Calculated properties

tetragonal ordered Cd0.5Zn0.5S in No. 115; r2SCAN meta-GGA; hole effective mass in the ab plane 0.69 m_e; hole mass parallel to the c-axis 0.86 m_e
monoclinic VAtO5 in No. 9; r2SCAN+rVV10; mh* (10° from a) 1.7 m_e; m* of holes at 10° from the normal to (001) 3.6 m_e; effective mass of holes in the b direction 7.4 m_e
orthorhombic CH5N3 in No. 19; r2SCAN+rVV10; hole mass along the a-axis 4.0 m_e; effective mass of holes in the b direction 4.9 m_e; hole mass parallel to the c-axis 5.7 m_e
tetragonal BaAg2F8 in No. 97; r2SCAN meta-GGA; hole effective mass in the ab plane 3.2 m_e; hole mass parallel to the c-axis 23 m_e
YCu3Se3 in R-3; r2SCAN meta-GGA; hole effective mass in the ab plane 0.47 m_e; hole mass parallel to the c-axis 1.0 m_e
orthorhombic Rb2ZnCrS4 in No. 70; r2SCAN+rVV10; effective mass of holes in the b direction 4.8 m_e; hole mass along the a-axis 16 m_e; hole mass parallel to the c-axis 30 m_e
trigonal CsRbIrF6 in No. 149; r2SCAN meta-GGA; hole mass parallel to the c-axis 44 m_e
monoclinic C6H4KNO3 in No. 14; r2SCAN+rVV10; hole mass along the a-axis 9.4 m_e; effective mass of holes in the b direction 23 m_e; mh* (⊥ ab plane) 33 m_e
Na2PbNiO4 in P2/m; r2SCAN+U; effective mass of holes in the b direction 0.75 m_e
monoclinic SrCuSbTe3 in No. 11; r2SCAN+rVV10; effective mass of holes in the b direction 0.28 m_e; m* of holes at 10° from the normal to (001) 22 m_e; mh* (10° from a) 35 m_e
Na2Co2TeO6 in C2/m; r2SCAN+U; hole mass along the a-axis 8.7 m_e; effective mass of holes in the b direction 16 m_e
orthorhombic Ag2RhF5 in No. 63; r2SCAN meta-GGA; effective mass of holes in the b direction 5.7 m_e; hole mass parallel to the c-axis 6.5 m_e; hole mass along the a-axis 10 m_e
Tb2CuGe4O12 in P-1; r2SCAN meta-GGA; mh* at 16° from [1−11] 5.1 m_e; mh* at 20° from [11−1] 16 m_e
TlCuHfSe3 in Cmcm; r2SCAN meta-GGA; hole mass along the a-axis 0.24 m_e; hole mass parallel to the c-axis 0.73 m_e
orthorhombic CoPO4 in No. 29; r2SCAN+U; hole mass parallel to the c-axis 7.6 m_e; effective mass of holes in the b direction 19 m_e; hole mass along the a-axis 32 m_e
C16H12Cl2O2 in P-1; r2SCAN+rVV10; effective mass of holes at 12° to the bc-plane normal 4.2 m_e; mh* (13° from b) 13 m_e; mh at 12° to [001] 25 m_e